Computed values

Q: What does r2SCAN give for Hf5CN4 in I4/m?
A: The shear modulus is 179 GPa and the Young's modulus is 441 GPa.